Within PBEsol, at the ground state's structure, LiGdCl4 (I41/a) is found to have an estimated EC − E_5d(Ce³⁺) of 1.26 eV.